{"compound": "Mn2InO5", "space_group": "Pbam", "method": "r2SCAN+U", "single-crystal elastic constant C11 [GPa]": 158, "single-crystal elastic constant C12 [GPa]": 168, "single-crystal elastic constant C13 [GPa]": 87.4, "single-crystal elastic constant C22 [GPa]": 301, "single-crystal elastic constant C23 [GPa]": 137, "single-crystal elastic constant C33 [GPa]": 362}
{"compound": "LaSc5Rh4", "space_group": "P4/mmm", "method": "r²SCAN", "single-crystal elastic constant C11 [GPa]": 171, "single-crystal elastic constant C12 [GPa]": 73.7, "single-crystal elastic constant C13 [GPa]": 58.8, "single-crystal elastic constant C33 [GPa]": 115, "single-crystal elastic constant C44 [GPa]": 44.5, "single-crystal elastic constant C66 [GPa]": 41.1}
{"compound": "C12H10BiCl3N2", "space_group": "P-1", "method": "r2SCAN+rVV10", "single-crystal elastic constant C24 [GPa]": -1.8, "single-crystal elastic constant C25 [GPa]": -0.8, "single-crystal elastic constant C26 [GPa]": 26.1, "single-crystal elastic constant C34 [GPa]": 1.1, "single-crystal elastic constant C35 [GPa]": -0.4, "single-crystal elastic constant C36 [GPa]": -4.7}
{"compound": "SnAs2", "space_group": "Pa-3", "method": "r2SCAN+rVV10", "single-crystal elastic constant C11 [GPa]": 86.9, "single-crystal elastic constant C12 [GPa]": 54.9, "single-crystal elastic constant C44 [GPa]": 35.6}
{"compound": "Sr2TiIrO6", "space_group": "Fm-3m", "method": "r²SCAN", "single-crystal elastic constant C11 [GPa]": 352, "single-crystal elastic constant C12 [GPa]": 118, "single-crystal elastic constant C44 [GPa]": 83.5}
{"compound": "K2Nd2IrO7", "space_group": "R-3c", "method": "r²SCAN", "single-crystal elastic constant C11 [GPa]": 125, "single-crystal elastic constant C12 [GPa]": 53.5, "single-crystal elastic constant C13 [GPa]": 62.2, "single-crystal elastic constant C33 [GPa]": 185, "single-crystal elastic constant C44 [GPa]": 45.9, "single-crystal elastic constant C14 [GPa]": 0.4}
{"compound": "AuGaCr4S8", "space_group": "F-43m", "method": "r²SCAN", "single-crystal elastic constant C11 [GPa]": 141, "single-crystal elastic constant C12 [GPa]": 73.4, "single-crystal elastic constant C44 [GPa]": 44.9}
{"compound": "YCr2MoO6", "space_group": "R3", "method": "r2SCAN+U", "single-crystal elastic constant C15 [GPa]": -1.8}